{"compound": "LiNiHfO4", "space_group": "Cmcm", "method": "r2SCAN", "remark": "another spin order may be lower", "magnetic moment [μB/formula unit]": 1.02}
{"compound": "monoclinic PrY7Ta24N48", "space_group": "No. 8", "method": "r2SCANh", "remark": "4f moments left out", "net magnetic moment [μB/formula unit]": 0.00}
{"compound": "rhombohedral CdAl3(BO3)4", "space_group": "No. 155", "method": "r2SCAN", "total magnetic moment [μB per formula unit]": 1.0}
{"compound": "orthorhombic CsPbIBr2", "space_group": "No. 62", "method": "r2SCAN", "total magnetic moment [μB per formula unit]": 0.00}
{"compound": "tetragonal Pr2NiO4", "space_group": "No. 139", "method": "PBEsol", "remark": "other calculations of this phase find no net moment", "magnetic moment [μB/formula unit]": 2.91}
{"compound": "rhombohedral Ba7Sn4Sb3O21", "space_group": "No. 166", "method": "r2SCAN+rVV10", "magnetic moment [μB/formula unit]": 0.00}
{"compound": "hexagonal Mn3SeS2", "space_group": "No. 194", "method": "r2SCAN+rVV10", "net magnetic moment per f.u. [Bohr magnetons]": 0.00}
{"compound": "Fe5Pt4Ni", "space_group": "Pmmm", "method": "HISS", "net magnetic moment [μB per formula unit]": 18.36}
{"compound": "hexagonal BaAgP", "space_group": "No. 194", "method": "HSEsol", "net moment [μB/formula unit]": 0.00}
{"compound": "orthorhombic Fe3Sn", "space_group": "No. 59", "method": "r2SCAN", "net magnetic moment [μB per formula unit]": 8.06}
{"compound": "rhombohedral NaCu4Sb2", "space_group": "No. 166", "method": "r2SCAN+rVV10", "total magnetic moment [μB per formula unit]": 0.00}
{"compound": "SrGe3Br6", "space_group": "Cc", "method": "r2SCAN+rVV10", "total spin moment [μB/formula unit]": 0.00}
{"compound": "monoclinic Ag16Cd8RuSi7Se24S8", "space_group": "No. 8", "method": "HSEsol", "net magnetic moment [μB/formula unit]": 0.00}
{"compound": "LiTmSe2", "space_group": "R-3m", "method": "HSE06", "remark": "another spin order may be lower", "net moment [μB/formula unit]": 2.0}
{"compound": "orthorhombic Na2HgF6", "space_group": "No. 58", "method": "r2SCAN", "total spin moment [μB/formula unit]": 2.00}
{"compound": "orthorhombic PrNiO3", "space_group": "No. 62", "method": "r2SCAN", "remark": "4f moments left out", "total magnetic moment [μB per formula unit]": 0.00}